r2SCAN run on Nb5N2 (P-1) finished: formation enthalpy = -0.89 eV atom⁻¹
HSE06 run on NbSbO5 (Cc) finished: formation enthalpy = -2.01 eV atom⁻¹
r2SCAN run on Zr2CuN (P63/mmc) finished: formation enthalpy = -0.90 eV atom⁻¹
r2SCAN run on Ba2NiPd3Sb4 (P-4m2) finished: formation enthalpy = -0.78 eV atom⁻¹
r2SCAN run on body-centered cubic Au finished: formation enthalpy = 0.02 eV atom⁻¹
AM05 run on Tl3AsSe3 (R3m) finished: formation enthalpy = -0.28 eV atom⁻¹
r2SCAN run on spinel Cu2GeO4 (I41/amd) finished: formation enthalpy = -1.18 eV atom⁻¹
BEEF-vdW run on Sn2NiF6 (P-3), spins ferromagnetic (remark: doubtful: it includes the strain energy of another functional's geometry) finished: formation enthalpy = -2.12 eV atom⁻¹